DFT results

Formula, Space group, System, Functional, Remark, Pair interaction energy (negative = attractive) [eV]
Y4Sc2In2SN7, I4mm, middle dopant pair, LDA, doubtful: it includes the strain energy of another functional's geometry, 1.030